First-principles data

With PBEsol, we obtain for InGaAs2 (indium gallium arsenide) in P3m1 a formation energy from the elements of -0.22 eV/atom.